Q: What does DFT (r2SCAN) give for Hf₂Mo (I4/mmm)?
A: The cell volume per atom is 19.9 Å³ per atom.